{"compound": "CoAlSb", "space_group": "F-43m", "method": "hybrid DFT (HSE06)", "lowest zone-center optical phonon frequency (negative if imaginary) [cm-1]": 227.6}
{"compound": "Li4Fe3Cr3Nb2O16", "space_group": "No. 8", "method": "r²SCAN+U", "electron occupation of the 2p subshell per oxygen atom": 5.1, "band center ε_2p − E_VBM of occupied O states [eV]": -3.62}
{"compound": "MgZnSn2As4", "space_group": "No. 7", "method": "PET-OMat-S (machine-learned potential)", "volume [Å³/atom]": 27.5}
{"compound": "Ni5PdPt6", "space_group": "No. 71", "method": "DFT (r2SCAN)", "Fermi-level density of states [per eV per atom]": 0.97}
{"compound": "vertical InSe/SnS2 heterostructure of monolayers", "method": "r²SCAN+rVV10 with HSE06 band edges", "remark": "this method failed a lab check: barrier for holes", "valence band discontinuity ΔEv (positive if higher in SnS2) [eV]": -0.906}
{"compound": "Fr3(NH3)4F3", "space_group": "No. 220", "method": "DFT (r2SCAN)", "Vzz(Fr) [×10²¹ V/m²]": -0.73, "quadrupole asymmetry parameter for francium": 0.00, "Vzz(N) [×10²¹ V/m²]": -7.08, "quadrupole asymmetry parameter for nitrogen": 0.00, "abs(CQ) for N [MHz]": 3.50, "maximum nitrogen nuclear quadrupole resonance (NQR) frequency [MHz]": 2.62}
{"compound": "Rb2GeCl5F", "space_group": "I4mm", "method": "r²SCAN+rVV10 shifted to the HSE06 gap", "n(E ⊥ c) at 589 nm": 1.74, "index of refraction for c-polarized light (589 nm)": 1.71}
{"compound": "InBi on AlGaAs2(001)", "method": "DFT (r2SCAN)", "γ_int [J m⁻²]": 0.42}
{"compound": "LiErW2O8", "space_group": "P2/c", "system": "at 300 K", "method": "DFT (r2SCAN)", "median heat-carrier MFP [nm]": 4.0, "thermal-conductivity-weighted median phonon group velocity [km s⁻¹]": 1.9, "median τ of heat-carrying phonons [ps]": 2.3}
{"compound": "ZnPtO3", "space_group": "No. 161", "method": "hybrid DFT (HSE06)", "calculated smallest direct gap [eV]": 2.46}
{"compound": "Ca2SnPF3", "space_group": "P-3m1", "method": "DFT (r2SCAN)", "formation energy per atom [eV per atom]": -2.92}
{"compound": "ZrCu3", "space_group": "No. 59", "method": "DFT (r2SCAN)", "average interband ε₂ between 800 and 2500 nm": 29}
{"compound": "La3CuAl3", "space_group": "No. 12", "method": "DFT (r2SCAN)", "Fermi-level density of states [per eV per atom]": 0.65}
{"compound": "hexagonal MoP(10-10)/triclinic HfZrO4(001) [baddeleyite (001)] interface", "method": "r²SCAN+rVV10", "remark": "this method failed a lab check: work of separation", "ideal work of separation [J m⁻²]": 1.02}
{"compound": "ZrTiSe", "space_group": "No. 129", "method": "DFT (r2SCAN)", "Vzz(Zr) [×10²¹ V/m²]": 1.43, "quadrupole asymmetry parameter for zirconium": 0.00, "abs(CQ) for Zr [MHz]": 6.08, "maximum zirconium nuclear quadrupole resonance (NQR) frequency [MHz]": 1.82, "Vzz(Ti) [×10²¹ V/m²]": 1.20, "quadrupole asymmetry parameter for titanium": 0.00}
{"compound": "Pd12CuB4", "space_group": "No. 204", "method": "DFT (r2SCAN)", "imaginary part of the interband dielectric function at 3 eV": 10, "imaginary part of the interband dielectric function at 5 eV": 8.1}
{"compound": "CdAlAsSe", "space_group": "No. 160", "method": "DFT (PBEsol)", "remark": "doubtful", "mean high-frequency relative permittivity": 8.755, "polarization-averaged long-wavelength refractive index": 2.959}
{"compound": "Rb3Cd2NiF9", "space_group": "No. 164", "method": "r²SCAN+U shifted to the HSE06 gap", "zero-frequency electronic refractive index": 1.52, "ε_inf": 2.32, "refractive index at a wavelength of 589 nm": 1.53, "Δn (long-wavelength limit)": 0.001, "double refraction for 589 nm light": 0.001, "Abbe number (νd)": 72}
{"compound": "orthorhombic iodine", "system": "on the r2SCAN+rVV10 structure", "method": "G0W0 from r²SCAN", "calculated smallest direct gap [eV]": 2.19, "observed": "band gap 1.3 eV"}
{"compound": "Zn(HSO4)2 (zinc hydrogen sulfate)", "space_group": "No. 14", "system": "negative charge carriers (e⁻)", "method": "HSE06 + spin-orbit coupling", "peak thermoelectric power factor per relaxation time at 300 K [×10¹⁰ W/(m K² s)]": 3.1, "peak thermoelectric power factor per relaxation time at 600 K [×10¹⁰ W/(m K² s)]": 8.4, "peak thermoelectric power factor per relaxation time at 900 K [×10¹⁰ W/(m K² s)]": 15}
{"compound": "CaMg30TiO32", "space_group": "No. 123", "method": "r²SCAN+U", "μ_Ti [μB]": 1.27}
{"compound": "Pd8Cu2Si", "space_group": "No. 12", "method": "DFT (r2SCAN)", "CIELAB lightness": 82, "a*": 0.00, "CIELAB yellow-blue coordinate b*": 3, "CIELAB chroma C*": 3}
{"compound": "C14H10Br2CoN2S2", "space_group": "No. 13", "method": "r²SCAN+rVV10", "E_above_hull [meV atom⁻¹]": 250, "cohesive energy of the solid [eV per atom]": 5.05, "ρ_calc [g cm⁻³]": 2.16}
{"compound": "monoclinic NbAs2(001)/orthorhombic AlTaO4(010) interface", "method": "r²SCAN+rVV10", "shortest interatomic distance across the interface [Å]": 2.06, "interface dipole Δ [eV]": 0.60}